DFT results

r²SCAN gives Al3 Pt1 Y3 (C2/m, no. 12) an absorption of a small sphere in water (400 to 700 nm) of 24 μm²/μm³ and an absorption of a small sphere in water (700 to 1350 nm) of 6.9 μm²/μm³.
r²SCAN gives Bi1 Pd15 Zn4 (P4/mmm, no. 123) a resistivity times mean free path along worst axis of 15.9 ×10⁻¹⁶ Ω m².